Calculated properties

| Formula | Method | Gibbs free energy of grain boundary segregation [eV] | Segregation energy at the most favorable site [eV] | Solute-induced volume change ΔV per solute atom [Å3] |
|---|---|---|---|---|
| Ag(Ta) alloy at 400 K | r²SCAN | -0.139 | -0.176 | 0.152 |
| Cu(Sr) alloy at 700 K | r²SCAN | -1.952 | -2.325 | 20.600 |